[HSEsol] tetragonal Mg₃ZnZr₄Rh₄ (I4mm): computed band gap Eg = 0.00 eV
[r2SCAN+rVV10] P-31m Ta2N(11-2-1) on F-43m GaSb(110) (remark: this method failed a lab check: work of separation): work of separation = 2.12 J/m^2
[r2SCAN+rVV10] triclinic C₁₆H₁₄FeN₆S₄ (P1̄): T_ord (mean field) = 40 K, θCW = 40 K, width of the magnon spectrum = 10 meV
[PET-OMat-S (machine-learned potential)] NaCa3Zn2 (P4mm): volume = 30.0 A^3/atom
[HSE06] rutile molybdenum dioxide: computed band gap in one spin channel = 4.23 eV
[r²SCAN] InAsTe3 (P21/m), (001) surface: surface formation energy = 0.05 J/m^2
[r2SCAN+U] trigonal Ba₃Fe₂NbO₉ (P3̄m1): nearest-neighbour Fe–O distance = 1.99 angstrom, nearest-neighbour Nb–O distance = 2.00 angstrom, nearest-neighbour Ba–O distance = 2.82 angstrom
[r²SCAN] monoclinic lanthanum dititanate (P2₁): La 5d orbital occupancy per atom = 1.1, lanthanum 5d band centre (filled states only, valence band top at zero) = -2.51 eV, La 4f orbital occupancy per atom = 0.2, lanthanum 4f band centre (filled states only, valence band top at zero) = -1.41 eV, Ti 3d orbital occupancy per atom = 2.0, titanium 3d band centre (filled states only, valence band top at zero) = -2.77 eV
[r²SCAN] hexagonal BaPtAl₉ (P6₃/mmc): volume = 19.2 A^3/atom
[r2SCAN+rVV10] 1T-Gd₂CBr₂: ab-plane effective electron mass = 0.26 m_e, effective mass of electrons along the crystallographic c axis = 2.4 m_e
[r²SCAN] hexagonal ScMnC₂ (P6₃/mmc): mean atoms-in-molecules (AIM) basin volume for Sc = 9.6 Å3, mean atoms-in-molecules (AIM) basin volume for Mn = 9.9 Å3, mean atoms-in-molecules (AIM) basin volume for C = 11.5 Å3
[LDA] cubic CaIn₃ (Fm3̄m): lowest zone-centre optic mode frequency (negative when imaginary) = 89.60 cm-1
[r²SCAN] orthorhombic Sr₂HfTe₄ (Pbam), (010) face, 19.7 Å film: surface formation energy = 0.50 J/m^2
[r2SCAN+rVV10] tetragonal InTe₂ (I4/m): volume = 34.0 A^3/atom
[HSE06] MgSc3ZrN5 (Cm): computed band gap Eg = 1.37 eV
[HSE06] InGaSe (In fraction 0.896) (P6̄m2), random solid solution: computed band gap with SOC = 1.19 eV, computed band-gap bowing = 0.13 eV